Computed values

* Ca2 Ga3 Ir4 Mg1 [P-4m2]: DFT-r2SCAN distance to the convex hull 30 meV/atom, cohesive energy per atom 4.88 eV/atom, total density of states (TDOS) at EF 0.31 per eV per atom, band-structure Sommerfeld coefficient γ_band 7.3 mJ/(mol K²), theoretical density 9.79 g cm⁻³, formation energy per atom including spin-orbit coupling -0.563 eV/atom
* Au3Sn4 [C2/m]: DFT-r2SCAN distance to the convex hull 23 meV/atom, cohesive energy per atom 3.43 eV/atom, total density of states (TDOS) at EF 0.34 per eV per atom, band-structure Sommerfeld coefficient γ_band 5.67 mJ/(mol K²), theoretical density 10.54 g cm⁻³, formation energy per atom including spin-orbit coupling -0.105 eV/atom
* Ag1 Ga5 In4 [C2]: DFT-r2SCAN distance to the convex hull 73 meV/atom, cohesive energy per atom 2.61 eV/atom, total density of states (TDOS) at EF 0.38 per eV per atom, band-structure Sommerfeld coefficient γ_band 8.9 mJ/(mol K²), theoretical density 7.07 g cm⁻³
* Ba3 Pt4 Zn7 [C2/m]: DFT-r2SCAN distance to the convex hull 49 meV/atom, cohesive energy per atom 3.38 eV/atom, total density of states (TDOS) at EF 0.40 per eV per atom, band-structure Sommerfeld coefficient γ_band 13.2 mJ/(mol K²), theoretical density 8.87 g cm⁻³, formation energy per atom including spin-orbit coupling -0.561 eV/atom
* Al2 In1 Sc2 [P4/mbm]: DFT-r2SCAN distance to the convex hull 110 meV/atom, cohesive energy per atom 3.96 eV/atom, total density of states (TDOS) at EF 0.31 per eV per atom, band-structure Sommerfeld coefficient γ_band 3.65 mJ/(mol K²), theoretical density 4.25 g cm⁻³
* Al6 Ca1 Ni1 [P4/mmm]: DFT-r2SCAN distance to the convex hull 13 meV/atom, cohesive energy per atom 3.87 eV/atom, total density of states (TDOS) at EF 0.32 per eV per atom, band-structure Sommerfeld coefficient γ_band 6.08 mJ/(mol K²), theoretical density 2.96 g cm⁻³
* Ca2Ni3CuP4 [P-4m2]: DFT-r2SCAN distance to the convex hull 33 meV/atom, cohesive energy per atom 4.39 eV/atom, total density of states (TDOS) at EF 0.34 per eV per atom, band-structure Sommerfeld coefficient γ_band 7.9 mJ/(mol K²), theoretical density 5.04 g cm⁻³
* CaAgAu3 [Cmcm]: DFT-r2SCAN distance to the convex hull 66 meV/atom, cohesive energy per atom 3.48 eV/atom, total density of states (TDOS) at EF 0.27 per eV per atom, band-structure Sommerfeld coefficient γ_band 3.20 mJ/(mol K²), theoretical density 11.71 g cm⁻³, formation energy per atom including spin-orbit coupling -0.432 eV/atom
* Sr3Pt8Au [R3m]: DFT-r2SCAN distance to the convex hull 34 meV/atom, cohesive energy per atom 5.26 eV/atom, total density of states (TDOS) at EF 0.65 per eV per atom, band-structure Sommerfeld coefficient γ_band 18.5 mJ/(mol K²), theoretical density 14.59 g cm⁻³, formation energy per atom including spin-orbit coupling -0.708 eV/atom
* Ga3 Zn3 Zr2 [Pmmm]: DFT-r2SCAN distance to the convex hull 0.0 meV/atom, cohesive energy per atom 3.55 eV/atom, total density of states (TDOS) at EF 0.23 per eV per atom, band-structure Sommerfeld coefficient γ_band 4.40 mJ/(mol K²), theoretical density 7.43 g cm⁻³
* Al1 Pt6 Y2 [C2/m]: DFT-r2SCAN distance to the convex hull 0.0 meV/atom, cohesive energy per atom 6.26 eV/atom, total density of states (TDOS) at EF 0.44 per eV per atom, band-structure Sommerfeld coefficient γ_band 9.27 mJ/(mol K²), theoretical density 14.11 g cm⁻³, formation energy per atom including spin-orbit coupling -1.116 eV/atom
* FeSnOS [P4/nmm]: DFT-r2SCAN distance to the convex hull 189 meV/atom, cohesive energy per atom 4.22 eV/atom, total density of states (TDOS) at EF 0.24 per eV per atom, band-structure Sommerfeld coefficient γ_band 2.20 mJ/(mol K²), theoretical density 5.29 g cm⁻³, formation energy per atom including spin-orbit coupling -0.781 eV/atom
* Ba7 In1 O2 Sb2 [I4/mmm]: r²SCAN+rVV10 distance to the convex hull 15 meV/atom, cohesive energy per atom 4.10 eV/atom, total density of states (TDOS) at EF 0.12 per eV per atom, band-structure Sommerfeld coefficient γ_band 3.4 mJ/(mol K²), theoretical density 5.38 g cm⁻³, formation energy per atom including spin-orbit coupling -1.644 eV/atom
* Ba5 Sr6 [Immm]: DFT-r2SCAN distance to the convex hull 71 meV/atom, cohesive energy per atom 1.85 eV/atom, total density of states (TDOS) at EF 0.82 per eV per atom, band-structure Sommerfeld coefficient γ_band 21.2 mJ/(mol K²), theoretical density 2.90 g cm⁻³
* Pd1 Sb1 Ti2 [P4/mmm]: DFT-r2SCAN distance to the convex hull 66 meV/atom, cohesive energy per atom 4.55 eV/atom, total density of states (TDOS) at EF 0.38 per eV per atom, band-structure Sommerfeld coefficient γ_band 3.60 mJ/(mol K²), theoretical density 7.79 g cm⁻³, formation energy per atom including spin-orbit coupling -0.543 eV/atom
* Au6 Pd1 Sn1 [Amm2]: DFT-r2SCAN distance to the convex hull 53 meV/atom, cohesive energy per atom 3.56 eV/atom, total density of states (TDOS) at EF 0.35 per eV per atom, band-structure Sommerfeld coefficient γ_band 6.56 mJ/(mol K²), theoretical density 16.46 g cm⁻³, formation energy per atom including spin-orbit coupling -0.070 eV/atom
* Bi2 Ir2 Zr5 [Cmce]: DFT-r2SCAN distance to the convex hull 0.0 meV/atom, cohesive energy per atom 5.95 eV/atom, total density of states (TDOS) at EF 0.78 per eV per atom, band-structure Sommerfeld coefficient γ_band 16.56 mJ/(mol K²), theoretical density 10.08 g cm⁻³, formation energy per atom including spin-orbit coupling -0.694 eV/atom
* As1 Cu8 Ge2 [Immm]: DFT-r2SCAN distance to the convex hull 81 meV/atom, cohesive energy per atom 3.73 eV/atom, total density of states (TDOS) at EF 0.25 per eV per atom, band-structure Sommerfeld coefficient γ_band 6.6 mJ/(mol K²), theoretical density 8.35 g cm⁻³
* Co2 Ga3 Ni1 [P4/mmm]: DFT-r2SCAN distance to the convex hull 26 meV/atom, cohesive energy per atom 4.02 eV/atom, total density of states (TDOS) at EF 0.34 per eV per atom, band-structure Sommerfeld coefficient γ_band 4.86 mJ/(mol K²), theoretical density 9.05 g cm⁻³
* YCu2In [Pmma]: DFT-r2SCAN distance to the convex hull 36 meV/atom, cohesive energy per atom 3.94 eV/atom, total density of states (TDOS) at EF 0.56 per eV per atom, band-structure Sommerfeld coefficient γ_band 5.24 mJ/(mol K²), theoretical density 7.38 g cm⁻³
* Ba2 Ni2 Zn1 [Immm]: DFT-r2SCAN distance to the convex hull 99 meV/atom, cohesive energy per atom 2.98 eV/atom, total density of states (TDOS) at EF 0.78 per eV per atom, band-structure Sommerfeld coefficient γ_band 9.20 mJ/(mol K²), theoretical density 5.95 g cm⁻³
* La3 Pt3 Zn1 [Cmcm]: DFT-r2SCAN distance to the convex hull 61 meV/atom, cohesive energy per atom 5.41 eV/atom, total density of states (TDOS) at EF 0.70 per eV per atom, band-structure Sommerfeld coefficient γ_band 11.55 mJ/(mol K²), theoretical density 10.65 g cm⁻³, formation energy per atom including spin-orbit coupling -1.060 eV/atom
* Al2 Fe1 Rh1 [P4/mmm]: DFT-r2SCAN distance to the convex hull 35 meV/atom, cohesive energy per atom 4.99 eV/atom, total density of states (TDOS) at EF 0.17 per eV per atom, band-structure Sommerfeld coefficient γ_band 1.64 mJ/(mol K²), theoretical density 6.83 g cm⁻³
* Ir1 La2 Ni3 Sb4 [P-4m2]: DFT-r2SCAN distance to the convex hull 33 meV/atom, cohesive energy per atom 4.63 eV/atom, total density of states (TDOS) at EF 0.51 per eV per atom, band-structure Sommerfeld coefficient γ_band 12.0 mJ/(mol K²), theoretical density 9.10 g cm⁻³, formation energy per atom including spin-orbit coupling -0.714 eV/atom
* AuIn [P63/mmc]: DFT-r2SCAN distance to the convex hull 0.0 meV/atom, cohesive energy per atom 3.19 eV/atom, total density of states (TDOS) at EF 0.41 per eV per atom, band-structure Sommerfeld coefficient γ_band 1.92 mJ/(mol K²), theoretical density 11.59 g cm⁻³, formation energy per atom including spin-orbit coupling -0.292 eV/atom; vs measured: AuIn (phase not stated): formation enthalpy = -10.8 kcal/mol (298.15 K)
* Ag6 In1 Zn2 [C2/c]: DFT-r2SCAN distance to the convex hull 47 meV/atom, cohesive energy per atom 2.51 eV/atom, total density of states (TDOS) at EF 0.25 per eV per atom, band-structure Sommerfeld coefficient γ_band 5.31 mJ/(mol K²), theoretical density 9.58 g cm⁻³
* TiNbPd [P-3m1]: DFT-r2SCAN distance to the convex hull 67 meV/atom, cohesive energy per atom 5.38 eV/atom, total density of states (TDOS) at EF 0.85 per eV per atom, band-structure Sommerfeld coefficient γ_band 5.97 mJ/(mol K²), theoretical density 8.52 g cm⁻³
* Ag2GaGeSe4 [I-4]: r²SCAN+rVV10 distance to the convex hull 104 meV/atom, cohesive energy per atom 3.31 eV/atom, total density of states (TDOS) at EF 0.51 per eV per atom, band-structure Sommerfeld coefficient γ_band 9.52 mJ/(mol K²), theoretical density 5.47 g cm⁻³
* B1 Co3 Ge1 Y1 [P6/mmm]: DFT-r2SCAN distance to the convex hull 26 meV/atom, cohesive energy per atom 5.15 eV/atom, total density of states (TDOS) at EF 0.32 per eV per atom, band-structure Sommerfeld coefficient γ_band 4.56 mJ/(mol K²), theoretical density 7.77 g cm⁻³
* La3AgO [Pnma]: r²SCAN+rVV10 distance to the convex hull 20 meV/atom, cohesive energy per atom 5.07 eV/atom, total density of states (TDOS) at EF 0.67 per eV per atom, band-structure Sommerfeld coefficient γ_band 7.85 mJ/(mol K²), theoretical density 7.07 g cm⁻³
* Al5 Ga2 Sc4 [P2/m]: DFT-r2SCAN distance to the convex hull 103 meV/atom, cohesive energy per atom 4.10 eV/atom, total density of states (TDOS) at EF 0.52 per eV per atom, band-structure Sommerfeld coefficient γ_band 13.4 mJ/(mol K²), theoretical density 3.70 g cm⁻³
* Nb3 Te2 [P2_1/m]: DFT-r2SCAN distance to the convex hull 80 meV/atom, cohesive energy per atom 5.10 eV/atom, total density of states (TDOS) at EF 0.54 per eV per atom, band-structure Sommerfeld coefficient γ_band 6.40 mJ/(mol K²), theoretical density 7.85 g cm⁻³, formation energy per atom including spin-orbit coupling -0.328 eV/atom